DFT results

1. L12 Cu3Ag (110), top layer a half layer of Cu, then CuAg: r²SCAN outer atoms move out from slab middle (Cu) -0.28 Å
2. V6O13 (Fmmm), (012) surface, ending in VO over O and VO: r²SCAN outer atoms move out from slab middle (V) -0.15 Å, outer atoms move out from slab middle (O) 0.11 Å
3. ThP2 (101) (Pnma, orthorhombic), top layer ThP, then P: r²SCAN outer atoms move out from slab middle (P) -0.02 Å, outer atoms move out from slab middle (Th) -0.25 Å
4. Nb3Te (111) (Pm-3n, cubic), top layer a half layer of Nb, then Te: r²SCAN outer atoms move out from slab middle (Nb) -0.23 Å
5. SrB2O4 (Pbcn), (001) surface, ending in O over B: r²SCAN outer atoms move out from slab middle (O) -0.23 Å
6. YCu4Al8 (I4/mmm), (110) surface, ending in half a plane of YCu2 over 2 Al: r²SCAN outer atoms move out from slab middle (Y) -0.17 Å, outer atoms move out from slab middle (Cu) -0.32 Å
7. CrNiB3 (Cmcm), (100) surface, ending in CrNiB3 over CrNiB3: r²SCAN outer atoms move out from slab middle (Cr) -0.02 Å, outer atoms move out from slab middle (Ni) -0.24 Å
8. Fe2CuGe2 (Pmma), (001) surface, ending in half a plane of Cu over Fe: r²SCAN outer atoms move out from slab middle (Cu) -0.49 Å
9. Ba2HgS3 (Pnma), (101) surface, ending in Hg over 2 S: r²SCAN+rVV10 outer atoms move out from slab middle (Hg) -0.44 Å
10. SrSb2 (P21/m), (001) surface, ending in Sb over Sr: r²SCAN+rVV10 outer atoms move out from slab middle (Sb) -0.44 Å
11. Ba2P6O17 (10-1) (P21, monoclinic), top layer O (out of BaO), then a half layer of O, a half layer of O, P, O, Ba (out of BaO) and O: r²SCAN outer atoms move out from slab middle (O) -0.11 Å
12. Mg4Te3S (Pmn21), (110) surface, ending in Te over Mg and Te: r²SCAN+rVV10 outer atoms move out from slab middle (Te) 0.15 Å
13. Sr3Sn2O7 (100) (Cmcm, orthorhombic), top layer O, then Sr: r²SCAN outer atoms move out from slab middle (O) -0.02 Å
14. Ba2Zn3As2O2 (101) (I4/mmm, tetragonal), top layer a half layer of ZnO, then As: r²SCAN outer atoms move out from slab middle (Zn) -0.31 Å, outer atoms move out from slab middle (O) -0.22 Å
15. AgRuO4 (101) (I41/a, tetragonal), top layer O, then O, Ru, O, O and Ag: r²SCAN outer atoms move out from slab middle (O) 0.01 Å
16. Sr2MnGe2O7 (110) (P-421m, tetragonal), top layer a half layer of Mn, then 2 O: r²SCAN+U outer atoms move out from slab middle (Mn) -0.56 Å
17. La3Ge3Cl2 (001) (C2/m, monoclinic), top layer Ge, then Cl: r²SCAN+rVV10 outer atoms move out from slab middle (Ge) -0.10 Å
18. BeB12C2 (0001) (R-3m, rhombohedral), top layer 3 B, then C: r²SCAN outer atoms move out from slab middle (B) -0.22 Å
19. MgTaCoIr (100) (F-43m, cubic), top layer a half layer of CoIr, then MgTa: r²SCAN outer atoms move out from slab middle (Ir) -0.18 Å, outer atoms move out from slab middle (Co) -0.21 Å
20. fluorite-type AuGa2 (100), top layer a half layer of Au, then 2 Ga: r²SCAN outer atoms move out from slab middle (Au) -0.71 Å
21. RbAgUS3 (010) (Cmcm, orthorhombic), top layer Rb, then 2 S: r²SCAN+rVV10 outer atoms move out from slab middle (Rb) -0.36 Å
22. Sr2Cu2ZrSe5 (31-1) (C2/m, monoclinic), top layer Cu, then SrSe: r²SCAN outer atoms move out from slab middle (Cu) -0.67 Å
23. Y4In2O (10-1) (P21/m, monoclinic), top layer In, then 3 Y: r²SCAN outer atoms move out from slab middle (In) 0.10 Å
24. zinc-blende MnSe (F-43m), (100) surface, ending in half a plane of Mn over Se: r²SCAN outer atoms move out from slab middle (Mn) -2.53 Å